Task: estimate the r2SCAN result for Ca2IrO4 (#65) (remark: In frozen waves, with the same functional and other k-points, the mode nearest to the one at 581i cm⁻¹ lies at 410i, so that frequency is doubtful).
Answer: incompressibility 106 GPa